Calculated properties

| crystal | space group | functional | volume of the unit cell (12 atoms) [Å³] |
|---|---|---|---|
| cristobalite-type BPO4 | I-4 | PET-OMat-S (machine-learned potential) | 132.0 |